crystal  symmetry  method  heat capacity at constant volume (50 K) [J/(mol K)]  heat capacity at constant volume (100 K) [J/(mol K)]  heat capacity at constant volume (200 K) [J/(mol K)]  heat capacity at constant volume (298 K) [J/(mol K)]  heat capacity at constant volume (600 K) [J/(mol K)]  heat capacity at constant volume (1000 K) [J/(mol K)]
Pd2O2F3  C2/c, no. 15  r2SCAN meta-GGA  17.5  55.3  110.6  138.6  163.8  170.8
HfCaLi2F8  I-4, no. 82  r2SCAN meta-GGA  34  98  200  246  284  294
Ca3AsCl3  Pm-3m, no. 221  r²SCAN+rVV10  53.9  116.2  155.4  165.2  172.2  173.6
SrTi2O5  C2  r2SCAN meta-GGA  24.8  63.2  121.6  152.0  184.8  193.6
Rb2Bi2Se3O9F2  Cm, no. 8  r2SCAN meta-GGA  121  221  320  369  423  439
LiNbO3-type magnesium metastannate (MgSnO3)  -  r2SCAN meta-GGA  7.5  29.0  70.0  92.5  115.0  121.0
TiK8As4  Fd-3m, no. 227  r²SCAN+rVV10  147  252  303  313  321  324
γ-copper molybdate (CuMoO4)  P-1, no. 2  r2SCAN meta-GGA  20.4  51.6  91.2  112.2  136.8  144.6
CsCl-type MgSc  -  r2SCAN meta-GGA  11.2  29.2  42.8  46.4  49.0  49.6
TaTiCrO6  P4_2nm, no. 102  r²SCAN+U  18.0  54.9  125.1  164.7  206.1  217.8
AgF3  Pnma  r2SCAN meta-GGA  21.2  49.2  76.4  87.2  96.4  98.4
MnTaMoO6  P42nm  r²SCAN+U  24.3  68.4  136.8  171.9  207.9  217.8
PtSeS  P3m1  r²SCAN+rVV10  15.0  38.7  61.2  68.1  73.2  74.1
Cu2InAlSe2S2  P1  r2SCAN meta-GGA  60.8  116.8  166.4  182.4  195.2  197.6
VCuO3F  P-1, no. 2  r2SCAN meta-GGA  14.4  45.6  90.0  113.4  137.4  145.2
CrBaF5  P2_12_12_1, no. 19  r²SCAN+U  33.6  76.3  124.6  147.0  166.6  171.5
V2Ca2SrO8  R-3, no. 148  r2SCAN meta-GGA  46  117  203  246  298  313
indium oxyhydroxide (InO(OH))  Pmn2_1, no. 31  r2SCAN meta-GGA  8.8  24.4  48.8  61.6  79.6  88.8
CaLa2SnO6  R-3  r2SCAN meta-GGA  45  99  170  204  236  244
Co4Fe3Ge2  P-3m1, no. 164  r2SCAN meta-GGA  30.6  112.5  184.5  205.2  219.6  222.3
praseodymium niobate (PrNbO4)  C2/c, no. 15  r2SCAN meta-GGA  19.8  52.2  93.6  115.2  138.6  145.2
Ba5PtSe4  I4/mmm  r²SCAN+rVV10  144  213  239  245  248  249
Mn3ZnO7  R-3, no. 148  r²SCAN+U  16  55  138  191  249  265
WTa8  I4/mmm, no. 139  r2SCAN meta-GGA  88.2  171.0  208.8  217.8  222.3  224.1